| crystal | symmetry | system | method | result |
|---|---|---|---|---|
| double perovskite La2MnTiO6 | - | temperature: 300, grain: 20, mass of: La, mass: 40.0 | Boltzmann equation in r²SCAN+U, with La's mass set to 40 | mean width of the phonons, as a share of their frequency, at 300 K by the Boltzmann equation in r2SCAN+U, with one element's mass changed 2.83 %; share of the lattice thermal conductivity that is tunnelling between modes at 300 K by the Boltzmann equation in r2SCAN+U, with one element's mass changed 16.57 %; share of the heat-carrying phonons' scattering that is by four-phonon collisions at 300 K by the Boltzmann equation in r2SCAN+U, with one element's mass changed 7.9 %; free path beyond which half of the heat is carried at 300 K by the Boltzmann equation in r2SCAN+U, with one element's mass changed 21.0 nm |
| I4/mmm ZrAl3(101) on C2/c VS4(11-1) | - | - | r²SCAN+rVV10 | shortest distance across 2.20 Å; interface dipole -0.39 eV |
| K3Br2Cl | P-3m1 | - | r²SCAN+rVV10 | electron mass (in the ab plane) 0.41 m_e; electron mass (along c) 0.40 m_e |
| t-HfO2 (101) covered by Sn (110) | - | - | r²SCAN+rVV10 | shortest distance across 2.21 Å; interface dipole 0.20 eV |
| Ca2AlSi | Amm2 | - | DFT-r2SCAN | volume 26.0 Å³ per atom |
| wurtz-stannite Ag2CdGeS4 | - | - | the study of doping limits (r²SCAN, against HSE06's band edges) | p-type doping limit above the valence-band top 0.21 eV; n-type doping limit below the conduction-band bottom 0.36 eV |
| KCuCrCl6 | C2 | - | r²SCAN+U+rVV10 | energy above hull 35 meV/atom; density 2.69 g/cm³ |
| Hf12TiN7 | R-3 | - | DFT-r2SCAN | plasma frequency 2.15 eV; rms Fermi velocity 2.20 ×10⁵ m/s; resistivity times mean free path 25.1 ×10⁻¹⁶ Ω m²; lowest plasma frequency 2.03 eV; highest plasma frequency 2.39 eV; resistivity times mean free path along best axis 20.5 ×10⁻¹⁶ Ω m² |